DFT (r2SCAN) run on KLaTi2S6 (C2/m) finished: net moment = 0.00 μB/formula unit
DFT (PBE) run on Fe3Pd2Zn (P-3m1) finished: net moment = 8.7 μB/formula unit
DFT (r2SCAN) run on ScCrIr2B2 (Cmmm) finished: net moment = 0.00 μB/formula unit
r²SCAN+rVV10 run on tetragonal Ba2HfO4 (#139) finished: net moment = 0.00 μB/formula unit
DFT (r2SCAN) run on tetragonal CaAl2C2 (#139) finished: net moment = 0.00 μB/formula unit
r²SCAN+rVV10 run on LiZn3In5Te2Se9 (C2) finished: net moment = 0.00 μB/formula unit
PBE+U run on Li5Cu2Ni5O12 (C2) (remark: another spin order may be lower) finished: net moment = 7.01 μB/formula unit
r²SCAN+rVV10 run on AgMgCl4 (P21/c) finished: net moment = 0.00 μB/formula unit
DFT (r2SCAN) run on monoclinic RbIn2SbO6 (#12) finished: net moment = 0.00 μB/formula unit
DFT (LDA) run on marcasite CrSb2 (remark: other calculations of this phase find no net moment) finished: net moment = 2.01 μB/formula unit
DFT (r2SCAN) run on orthorhombic Hf3PtN (#62) finished: net moment = 0.00 μB/formula unit
DFT (r2SCAN) run on tetragonal MgO2 (#140) finished: net moment = 0.00 μB/formula unit
r²SCAN+rVV10 run on cubic GaCr4Te8 (#216) finished: net moment = 11.17 μB/formula unit
BLYP run on wolframite-type FeWO4 (remark: in its own antiferromagnetic order) finished: net moment = 0.00 μB/formula unit
r²SCAN+rVV10 run on tetragonal YO (#129) finished: net moment = 0.00 μB/formula unit
r²SCAN+rVV10 run on monoclinic PCl4 (#4) finished: net moment = 0.00 μB/formula unit
DFT (r2SCAN) run on trigonal Gd3BiO6 (#164) finished: net moment = 0.00 μB/formula unit
DFT (r2SCAN) run on hexagonal Ag7Sb (#187) finished: net moment = 0.00 μB/formula unit
DFT (r2SCAN) run on NaFe6Ge6 (Immm) finished: net moment = 0.00 μB/formula unit
DFT (PBEsol) run on B2 SmCd finished: net moment = 5.94 μB/formula unit
hybrid DFT (HSE06) run on rhombohedral AuAlS2 (#166) finished: net moment = 0.00 μB/formula unit
DFT (r2SCAN) run on tetragonal SrCuF4 (#140) (remark: other calculations of this phase find no net moment) finished: net moment = 1.00 μB/formula unit
r²SCAN+rVV10 run on orthorhombic Sr3CuAg2 (#63) finished: net moment = 0.00 μB/formula unit
optB86b-vdW run on TlRu11O44(IO3) (P1) finished: net moment = 0.00 μB/formula unit
DFT (PBEsol) run on Fe2Ag4GaSi (R-3m) (remark: another spin order may be lower) finished: net moment = 6.12 μB/formula unit
DFT (PBE) run on L12 Pt3Ni (remark: doubtful; other calculations of this phase find no net moment) finished: net moment = 0.95 μB/formula unit
DFT (PBEsol) run on tetragonal IrCoPtAl (#99) (remark: another spin order may be lower) finished: net moment = 2.42 μB/formula unit
DFT (r2SCAN) run on triclinic Ag2RhO2(AsO4) (#2) finished: net moment = 0.00 μB/formula unit
r²SCAN-L run on LiMgPdSn-type MnFeCoSi finished: net moment = 4.00 μB/formula unit
DFT (r2SCAN) run on hexagonal ZrAuZn (#194) finished: net moment = 0.00 μB/formula unit
DFT (PBE) run on cubic Ti6RhTe (#200) finished: net moment = 0.00 μB/formula unit
DFT (r2SCAN) run on monoclinic Mn3FeO7(OH) (#6) finished: net moment = 2.00 μB/formula unit